First-principles data

Within PBEsol+DMFT, HfTiV2N4 (R3m) is found to have a Sommerfeld constant of 21.080 mJ/(mol K²).